Computed values

We ran DFT (r2SCAN) on tetragonal La-Rh-Cu compound La8Rh5Cu (I-4) and found that its elastic modulus c16 is -0.6 GPa.

When trigonal Ni-Ag-Cu compound Ni3AgCu2 (P3m1) is calculated with DFT (r2SCAN), the formation energy per atom is 0.16 eV/atom.